When Ge-site Sb (Sb(Ge)) in clinopyroxene CaZnGe2O6 in C2/c, No. 15 is calculated with hybrid DFT (HSE06) (remark: further charges may be stable), the transition level ε(-/+) measured from the VBM is 3.52 eV and the transition level ε(-/+) measured down from the CBM is 0.98 eV. We ran r2SCAN shifted to the HSE06 gap on Bi2Ge2O7 in C2/m and found that its threshold energy for direct absorption of 1 per micrometer is 4.24 eV, its calculated offset of the absorption onset above the band gap is 1.09 eV, its threshold energy for direct absorption of 10 per micrometer is 4.64 eV, its α at 589 nm (direct transitions only) is 0.00 per μm and its ideal solar cell efficiency η (thickness L = 0.5 μm, direct absorption) is 0.4 %. When NiBSe3 in C2/m, No. 12 (at 300 K) is calculated with r2SCAN+rVV10, the median velocity of phonons carrying heat along the best-conducting direction is 2.8 km s⁻¹ and the median lifetime of heat-carrying phonons along the direction of highest thermal conductivity is 51 ps. When K3NaCu2P2 in Pm, No. 6 is calculated with DFT (r2SCAN), the me* (DOS) is 0.52 mₑ, the effective DOS Nc (T = 300 K) is 9.5e+18 cm^-3, the spacing of the two lowest CBs is 0.42 eV, the hole effective mass is 2.2 mₑ, the valence band DOS mass is 2.2 mₑ and the effective DOS Nv (T = 300 K) is 8.2e+19 cm^-3.